Computed values

crystal; symmetry; case; functional; remark; result
Pd₆VTe; P4/mmm, tetragonal; -; r2SCAN with spin–orbit coupling; -; orbital moment per Te atom (M ∥ c) 0.000 Bohr magnetons
PtMgRa₂O₆; Fm-3m, cubic; -; r2SCAN; -; "saturation magnetisation μ_0M_s 0.17 T; electron spin polarisation at εF -100 %"
Sn₂CdAs₂; R-3m, rhombohedral; -; SevenNet-0 (machine-learned potential); -; mean atomic volume 25.7 Å3/atom
GaN(000-1) covered by ZrAl₃; -; -; r2SCAN; -; interfacial energy 0.32 J/m2
2H-InAgO₂; -; -; HSE06 with spin–orbit coupling; -; S_undoped(900 K) -558 μV/K
PtAg₃Cl₂F₆; C2/m, monoclinic; -; HSE06; -; calculated band gap 0.00 eV
BiZn2ScO6; R3; -; r2SCAN; -; "electron polaron coupling constant α 1.37; polaron binding energy for electrons 87 meV; electron polaron effective mass 0.47 m₀; valence-band Fröhlich constant 4.74; polaron binding energy for holes 317 meV; hole effective mass including the polaron correction 17 m₀"
NbAlO₄; Cmmm, orthorhombic; -; PBEsol; -; "direction-averaged hole mass mh (harmonic mean) 1.647 m₀; arithmetic mean of the Voigt and Reuss shear moduli 118.5 GPa; Young's modulus E in the Hill approximation 301.6 GPa; Poisson's ratio νH in the Hill approximation 0.273; longitudinal wave speed cL in a polycrystal 8.771 km/s"
FeCuP₂O₇; P1, triclinic; -; r2SCAN+U; -; "elastic stiffness C45 -5.6 GPa; elastic stiffness C46 0.1 GPa; elastic stiffness C56 -6.0 GPa"
TiCaCsF₆; C2/m, monoclinic; -; r2SCAN+U; -; "avg. Bader charge (Cs) 0.95 e; avg. Bader charge (Ca) 1.68 e; avg. Bader charge (Ti) 2.21 e; avg. Bader charge (F) -0.81 e"
LuLiRb₂F₆; Fm-3m, cubic; -; r2SCAN; -; "convex hull distance ΔE_hull 13 meV/atom; E_coh 4.86 eV/atom; mass density 5.11 g/cm³"
IrMnCl₆; C2, monoclinic; two-dimensional (2D) nanosheet, 2 layers; LDA; doubtful: the cells may differ in a second way, such as a distortion that only some of them made, so their differences needn't come from the stated change; energy of cleavage 0.20 J/m2
RuRb₃O₅; P3₁21, trigonal; -; r2SCAN; -; "fully spin-polarised energy range at the top of the valence band 0.05 eV; opposite-spin CBM relative to the overall CBM 0.00 eV"
CdSbAt; P2₁/m, monoclinic; -; r2SCAN+rVV10; -; "EFG tensor eigenvalue Vzz for At -73.2 ×10²¹ V/m²; At quadrupolar asymmetry parameter ηQ 0.01"
ordered KBa₀.₅Ca₀.₅NbO₄; P-3m1, trigonal; -; G0W0@r2SCAN (with r2SCAN's spin-orbit coupling added); -; "calculated direct QP gap (G₀W₀+SOC) 6.72 eV; lowest direct bandgap relative to the fundamental bandgap (one-shot GW with spin-orbit interaction) 0.00 eV"
YScO3; Ibca; Y on Sc's site, site 8c at 0.46 0 0.25, in the growth that favours it most; r2SCAN with HSE06 band edges; further charges may be stable; formation energy for EF in the middle of the band gap -0.07 eV
MgCuSn2As4; I-4; -; r2SCAN+rVV10; metallic, and in good metals electrons carry most of the heat; "bulk modulus divided by modulus of rigidity 3.39; P-wave velocity VP 4.10 km/s; S-wave velocity VS 1.89 km/s; mean sound velocity vm 2.13 km/s; Debye temperature 215 K; κ_min 0.51 W m-1 K-1"
MnB₄; Immm, orthorhombic; -; TM; -; "electronic density of states near the Fermi level (within about 0.2 eV) 0.121 states/eV per atom; spin polarisation in the vicinity of the Fermi level -20.26 %; largest on-site spin moment 0.614 Bohr magnetons"
AuZnCuSiTe₄; I-4, tetragonal; -; r2SCAN+rVV10; -; magnetic moment 0.00 μB/atom
Cd₃LiKO₄; Cm, monoclinic; -; PBEsol; -; effective mass of electrons 0.22 m₀
CuAgLa₂O₂Te₂; P-4m2, tetragonal; -; r2SCAN; -; "elastic stiffness C11 137 GPa; elastic stiffness C12 45.9 GPa; elastic stiffness C13 48.9 GPa; elastic stiffness C33 81.6 GPa; elastic stiffness C44 4.8 GPa; elastic stiffness C66 38.5 GPa"
ordered Sc₀.₄In₀.₄Al₀.₂N; R-3m, rhombohedral; -; PBEsol; -; effective mass of electrons 0.43 m₀
Mn7Ir4Ga; I-4m2; -; r2SCAN with spin-orbit coupling in second variation; -; orbital contribution μL to the moment of the most magnetic atom in r²SCAN 0.020 Bohr magnetons
CrZnMg₃₀O₃₂; P4/mmm, tetragonal; -; r2SCAN+U; -; mean atomic volume 9.3 Å3/atom